hexagonal La6 Pt1 Sn2 (10-10) surface (space group P-62m, hexagonal), La termination above Sn and La; r2SCAN; work function: 2.72 eV